Formula	Space group	Theory	Remark	Total magnetic moment [μB/formula unit]
Mn3Fe2Ni5	P4/mmm	PBEsol	another spin order may be lower	19.94
Hf2MnCo3	R-3m	r²SCAN	-	5.45
Ba2Mg(BO3)2	R-3m	r²SCAN+rVV10	-	0.00
FeGaO3	P6_3/mmc	PBEsol+SOC	not the ground state	4.97
K2InGaTe4	I-42m	r²SCAN+rVV10	-	0.00
LaYS3	Pnma	r²SCANh	-	0.00
NaLaRu2O6	P4/mmm	PBEsol	another spin order may be lower	0.64
UMnB4	Cmmm	r²SCAN	-	0.00
SrMg7Al16Ge8N32	I-42m	r²SCANh	-	0.00
L12 HoAl3	-	r²SCAN	4f moments left out	0.00
Mo2N3	Cmc21	r²SCAN	-	0.00
Tl2UGeS4	P2/m	r²SCAN+rVV10	-	0.00
InTeSe	P2_1/c	r²SCAN+rVV10	-	0.00
CsHf6Ta6Ge3C6Cl6	P-62m	r²SCAN	-	0.00
Zn4PSeSCl	Pc	HSE06	-	0.00
Ti2Co3Al	P4/mmm	optB88-vdW+SOC	another spin order may be lower	1.86
calcite-type FeCO3	-	HSEsol	in its own antiferromagnetic order	0.00
Co7Ir	Fm-3m	r²SCAN	-	14.2
BaAu2O2	I4_1/amd	r²SCAN+rVV10	-	0.00
Ca3CrGaO6	R-3c	r²SCAN	-	0.00
SnGeS2	Pmn21	r²SCAN+rVV10	-	0.00
Ba2PtScO3	P4/nmm	r²SCAN	-	0.00
Sr2TiReO6	P4/m	r²SCAN+U	-	0.00
Co4PtNi	P6/mmm	HSE06	doubtful: the cells may be in different spin or electronic states, so their differences needn't come from the stated change	9.14
SnSe	Pnma	HSE06+D3	-	0.00
Ti6Nb2Al	C2/m	r²SCAN	-	0.00
CsNaNbBr6	P-31c	r²SCAN+rVV10	-	1.00
pyrite-type CoSe2	-	MS2	-	1.00
ScCo3B2	P6/mmm	r²SCAN	-	0.00
Ba3VSe5	I4/mcm	PBEsol+SOC	-	1.00
NaRhSe2	P-3m1	r²SCAN	-	0.00
KRhU2S4	Cmcm	r²SCAN	-	4.63